DFT results

hawleyite (cadmium sulfide) was studied in Stillinger-Weber (force field), where its conventional cell volume (Z = 4) equals 198.7 Å³.